Calculated properties

- Ba6SnNb4O18 [R-3m], Sn vacancy: r2SCAN with HSE06 band edges ZPL energy for electron capture by the +1 charge state 3.38 eV, Franck–Condon shift for electron capture at charge +1 3.25 eV
- Cd2(SO4)(OH)2 [C2/c, monoclinic], cadmium self-interstitial: r2SCAN with HSE06 band edges (remark: further charges may be stable) zero-phonon line energy E_ZPL for capture of a hole by the defect with charge 0 3.32 eV, d_FC (hole capture, initial charge state 0) 1.36 eV, average phonon energy for hole capture in charge state 0 50 meV, classical barrier height E_b for nonradiative h⁺ capture at q = 0 0.71 eV, E_em (radiative h⁺ capture, initial charge 0) 1.96 eV, PL FWHM (300 K, hole capture, initial charge 0) 0.71 eV
- ordered Cd0.8Zn0.2Te [R3m, rhombohedral], zinc vacancy: r2SCAN+rVV10 with HSE06 band edges ZPL energy for electron capture by the -1 charge state 0.92 eV, Franck–Condon shift for electron capture at charge -1 0.35 eV, average phonon energy for electron capture in charge state -1 13 meV, Huang–Rhys factor S (lower bound, electron capture, q = -1) 27.2, classical ΔE_b for nonradiative electron capture at charge -1 0.22 eV, free-to-bound emission peak (radiative electron capture, initial q = -1) 0.56 eV
- hexagonal antiperovskite Ba3SbN, nitrogen self-interstitial: r2SCAN+rVV10 with HSE06 band edges zero-phonon line energy E_ZPL for capture of a hole by the defect with charge -1 0.83 eV, d_FC (hole capture, initial charge state -1) 0.38 eV, average phonon energy for hole capture in charge state -1 83 meV, classical barrier height E_b for nonradiative h⁺ capture at q = -1 0.13 eV, E_em (radiative h⁺ capture, initial charge -1) 0.45 eV, PL FWHM (300 K, hole capture, initial charge -1) 0.43 eV
- Al2Se3 [Cc, monoclinic], substitutional dysprosium on the aluminum site, at (0.03, 0.25, 0.5), Wyckoff 4a: r2SCAN+rVV10 with HSE06 band edges ZPL energy for electron capture by the +1 charge state 2.62 eV, Franck–Condon shift for electron capture at charge +1 0.59 eV, average phonon energy for electron capture in charge state +1 28 meV, classical ΔE_b for nonradiative electron capture at charge +1 1.74 eV, free-to-bound emission peak (radiative electron capture, initial q = +1) 2.03 eV, emission linewidth at 300 K for electron capture by the +1 charge state 0.43 eV
- moissanite-6H (SiC), carbon vacancy, Wyckoff position 2b at (1/3, 2/3, 0.04): DD-RSH-CAM (remark: further charges may be stable) zero-phonon line energy E_ZPL for capture of a hole by the defect with charge +1 1.89 eV, d_FC (hole capture, initial charge state +1) 0.59 eV, average phonon energy for hole capture in charge state +1 64 meV, lower limit of the Huang-Rhys parameter for hole capture at q = +1 9.2, classical barrier height E_b for nonradiative h⁺ capture at q = +1 0.72 eV, E_em (radiative h⁺ capture, initial charge +1) 1.31 eV
- SrS3 [Aea2], Br on S's site, site 8b at 0.14 0.17 0.64: r2SCAN+rVV10 with HSE06 band edges (remark: further charges may be stable) ZPL energy for electron capture by the 0 charge state 1.70 eV, Franck–Condon shift for electron capture at charge 0 0.52 eV, average phonon energy for electron capture in charge state 0 27 meV, Huang–Rhys factor S (lower bound, electron capture, q = 0) 19.2, classical ΔE_b for nonradiative electron capture at charge 0 0.68 eV, free-to-bound emission peak (radiative electron capture, initial q = 0) 1.19 eV
- w-AlN, ruthenium in an interstitial position: r2SCAN with HSE06 band edges zero-phonon line energy E_ZPL for capture of a hole by the defect with charge +1 3.52 eV, average phonon energy for hole capture in charge state +1 76 meV, PL FWHM (300 K, hole capture, initial charge +1) 0.75 eV
- wurtzite BeSe, substitutional copper on the beryllium site: r2SCAN with HSE06 band edges (remark: further charges may be stable) ZPL energy for electron capture by the 0 charge state 2.78 eV, Franck–Condon shift for electron capture at charge 0 0.17 eV, average phonon energy for electron capture in charge state 0 59 meV, Huang–Rhys factor S (lower bound, electron capture, q = 0) 2.9, classical ΔE_b for nonradiative electron capture at charge 0 9.86 eV, free-to-bound emission peak (radiative electron capture, initial q = 0) 2.60 eV
- AgZnAlF6 [P-31c], Zn on Ag's site: r2SCAN with HSE06 band edges zero-phonon line energy E_ZPL for capture of a hole by the defect with charge 0 3.64 eV, average phonon energy for hole capture in charge state 0 42 meV
- MgGa2SiAs4 [I-42m, tetragonal], gallium vacancy: r2SCAN with HSE06 band edges (remark: further charges may be stable) zero-phonon line energy E_ZPL for capture of a hole by the defect with charge 0 0.91 eV, d_FC (hole capture, initial charge state 0) 0.46 eV, average phonon energy for hole capture in charge state 0 16 meV, lower limit of the Huang-Rhys parameter for hole capture at q = 0 29.2, classical barrier height E_b for nonradiative h⁺ capture at q = 0 0.11 eV, E_em (radiative h⁺ capture, initial charge 0) 0.45 eV